First-principles data

| crystal | symmetry | method | result |
|---|---|---|---|
| trigonal CdMg7O8 | P3m1 | MACE-MPA-0 (machine-learned potential) | volume of the conventional unit cell 202.6 Å³; number of formula units Z 1 |
| monoclinic TaNb2W8 | C2/m | r2SCAN | volume of the unit cell 360.0 Å³; number of atoms in the cell 22 |
| tetragonal GdNi2B2 | I4/mmm | r2SCAN | unit cell volume 121.1 Å³; number of atoms in the cell 10; volume per atom 12.11 Å³ |
| rhombohedral SrCu | R-3m | SevenNet-l3i5 (machine-learned potential) | unit cell volume (hexagonal axes) 376.9 Å³; number of formula units Z 6 |
| monoclinic HgMnTe3O12 | P2/c | r²SCAN+U | unit cell volume (34 atoms) 472.3 Å³ |
| orthorhombic CdGePAs | I212121 | PBEsol | volume of the conventional unit cell (Z = 4) 375.6 Å³; volume per atom 23.48 Å³ |
| PtCoO2 | R-3m | PBEsol | cell volume V (hexagonal axes) 121.1 Å³; number of formula units Z 3 |
| SrCaTa2O6 | Imm2 | SevenNet-l3i5 (machine-learned potential) | unit cell volume 259.6 Å³; number of atoms in the cell 20; volume per atom 12.98 Å³ |
| Li2PtSb | F-43m | rev-vdW-DF2 | cell volume (16 atoms) 259.5 Å³ |
| monoclinic CsNdSnS4 | P21/m | r²SCAN+rVV10 | volume of the unit cell (Z = 2) 418.9 Å³ |
| rhombohedral NaGaIn2Br6 | R-3 | r2SCAN | cell volume V (hexagonal axes) 929.7 Å³; number of atoms in the cell 30 |
| monoclinic Na3Rh2USe6 | C2/m | r2SCAN | cell volume V 527.8 Å³; number of atoms in the cell 24 |
| rhombohedral BeTi3N4 | R3m | r²SCAN+rVV10 | conventional cell volume (hexagonal axes, 24 atoms) 219.4 Å³ |
| Al4AsBi3 | R3m | SevenNet-l3i5 (machine-learned potential) | cell volume V (hexagonal axes) 744.3 Å³; number of atoms in the cell 24 |
| hexagonal Hf2CSb | P63/mmc | PBEsol | conventional cell volume (8 atoms) 135.4 Å³ |
| beta-SrSi2 | I41/amd | MACE-MPA-0 (machine-learned potential) | unit cell volume 272.3 Å³; number of formula units Z 4 |